First-principles data

Calculations on RhCoZr6 [I4/mmm, #139] with r2SCAN yield a formation enthalpy of -0.27 eV atom⁻¹.

With r2SCAN+U, we obtain for Co8OsO32S7 [Cmm2, #35] a formation enthalpy of -1.49 eV atom⁻¹.

Calculations on AuPt3Hf2 [P4mm, #99] with r2SCAN yield a formation enthalpy of -1.07 eV atom⁻¹.

With r2SCAN, we obtain for Pd6ScY5 [Immm, #71] a formation enthalpy of -0.88 eV atom⁻¹.

With r2SCAN+rVV10, we obtain for Hf4ZnSe8 [F-43m, #216] a formation enthalpy of -1.40 eV atom⁻¹.

With MS0, we obtain for Sn4S2SeTe [Cm, #8] (remark: doubtful: it includes the strain energy of another functional's geometry) a formation enthalpy of -0.28 eV atom⁻¹.

With r2SCAN+U, we obtain for Mo3TlO8 [C2/m, #12] a formation enthalpy of -1.88 eV atom⁻¹.

With r2SCAN, we obtain for Ag4LiH5 [I4/m, #87] a formation enthalpy of 0.15 eV atom⁻¹.

With r2SCAN+D3(BJ), we obtain for Ag2Ga2SSe3 [R3m] a formation enthalpy of -0.07 eV atom⁻¹.

With r2SCAN+rVV10, we obtain for ZnLi2I3Br [Pmn21, #31] a formation enthalpy of -1.15 eV atom⁻¹.

With r2SCAN, we obtain for AlCu2Mg2 [Immm, #71] a formation enthalpy of -0.15 eV atom⁻¹.

With r2SCAN, we obtain for AlAu14Cr [Amm2, #38] a formation enthalpy of -0.06 eV atom⁻¹.

With HSE06, we obtain for Rh2GeO5 [P-1, #2] a formation enthalpy of -1.15 eV atom⁻¹.

With LDA, we obtain for AlTi [Cmme] a formation enthalpy of -0.19 eV atom⁻¹. In experiments on AlTi (P4/mmm), the formation enthalpy is -73 kJ/mol, or -0.3783 eV/atom (from fcc Al and alpha-Ti).

Calculations on Y2SrSi3O10 [P-1, #2] with r2SCAN yield a formation enthalpy of -3.44 eV atom⁻¹.

Calculations on Ta3Nb4C3N4 [P3m1] with PET-OMat-S (machine-learned potential) yield a formation enthalpy of -0.82 eV atom⁻¹.

With r2SCAN, we obtain for NaTa2Si2O8(PO4) [Cc] a formation enthalpy of -2.91 eV atom⁻¹.

With LAK, we obtain for Hf2NbTiCr2N6 [C2, #5] (remark: doubtful: it includes the strain energy of another functional's geometry) a formation enthalpy of -1.30 eV atom⁻¹.

Calculations on CaLaGaAl [F-43m] with r2SCAN yield a formation enthalpy of -0.42 eV atom⁻¹.

With HSE06, we obtain for Ni2AuCuCo [Pmn21, #31] (superlattice with 2/2 periodicity) (remark: doubtful: it includes the strain energy of another functional's geometry) a formation enthalpy of 0.02 eV atom⁻¹.

Calculations on HgPb6Te7 [I4/mmm, #139] with vdW-DF (remark: doubtful: it includes the strain energy of another functional's geometry) yield a formation enthalpy of -0.40 eV atom⁻¹.

Calculations on LiNO3 [R-3c, #167] with PET-OMATPES (a learned potential that was trained on r2SCAN), at its own relaxed structure and not DFT's yield a formation enthalpy of -0.99 eV atom⁻¹. When it is measured, the formation enthalpy is -115.47 kcal/mol (298 K).

Calculations on Ag5Cu3 [P4mm, #99] with r2SCAN yield a formation enthalpy of 0.07 eV atom⁻¹.

Calculations on La2ZnIn [Pmm2] with optB88-vdW (remark: doubtful: it includes the strain energy of another functional's geometry) yield a formation enthalpy of -0.40 eV atom⁻¹.

Calculations on CaAl2Se4 [I422] with rVV10 (remark: doubtful: it includes the strain energy of another functional's geometry) yield a formation enthalpy of -1.20 eV atom⁻¹.

With r2SCAN+rVV10, we obtain for PtBiS3 [P21/m, #11] a formation enthalpy of -0.40 eV atom⁻¹.

With r2SCAN, we obtain for Sn4AuPd2 [R-3m, #166] a formation enthalpy of -0.33 eV atom⁻¹.

With r2SCAN, we obtain for RhRuY4 [C2/c, #15] a formation enthalpy of -0.49 eV atom⁻¹.

Calculations on RuBaO4Cl [P-1, #2] with r2SCAN yield a formation enthalpy of -1.63 eV atom⁻¹.

With SG4, we obtain for PtZn2SrGe [I4mm, #107] a formation enthalpy of -0.53 eV atom⁻¹.

Calculations on Cs2B2S7 [C2/c, #15] with r2SCAN+rVV10 yield a formation enthalpy of -0.80 eV atom⁻¹.

Calculations on Cu4RhW [F-43m, #216] with HSE06 yield a formation enthalpy of 0.22 eV atom⁻¹.